formula, symmetry, method, result
Nb5Pb3, Cmmm, r2SCAN, unit cell volume (Z = 2) 325.1 Å³
rutile GeO2, -, PBEsol, unit cell volume 58.05 Å³; number of atoms in the cell 6; volume per atom 9.675 Å³
InTaO4, Cmcm, mBEEF, unit cell volume 360.6 Å³; number of atoms in the cell 24
tetragonal V7Pd, I4/mmm, PET-OMAD-S (machine-learned potential), unit cell volume 209.4 Å³; number of formula units Z 2
rhombohedral MnFe, R-3m, LDA, unit cell volume (hexagonal axes) 61.94 Å³; number of atoms in the cell 6; volume per atom 10.32 Å³
tetragonal MnSn2, I4/mcm, PBEsol, unit cell volume (Z = 4) 224.5 Å³
rhombohedral Al7As5Sb2, R3m, HSE06, unit cell volume (hexagonal axes) 1037 Å³; number of atoms in the cell 42
cubic CuAl3, Pm-3m, LDA, unit cell volume (Z = 1) 57.62 Å³; volume per atom 14.40 Å³
triclinic Au2ZnSiSeTe3, P1, PBEsol, unit cell volume 448.5 Å³; number of atoms in the cell 16
SrAg2Te2, P-3m1, mBEEF, unit cell volume 147.7 Å³; number of atoms in the cell 5; volume per atom 29.53 Å³
cubic Y2Ni2O7, Fd-3m, HSEsol, unit cell volume (88 atoms) 907.3 Å³
Cs2Rb2PuO6, C2/m, r2SCAN, unit cell volume (Z = 2) 513.5 Å³
tetragonal Sr2Cu3O4I2, I4/mmm, r2SCAN+U, unit cell volume 442.6 Å³; number of formula units Z 2
tetragonal SnSiP2, I-42d, LAK, unit cell volume 372.6 Å³; number of formula units Z 4
monoclinic Ta6ZnGa2Al3, C2, r2SCAN, unit cell volume 390.5 Å³; number of atoms in the cell 24; volume per atom 16.27 Å³
Cs4Mg2Cd2As3P, Fmm2, r2SCAN, unit cell volume 1489 Å³; number of formula units Z 4; volume per atom 31.02 Å³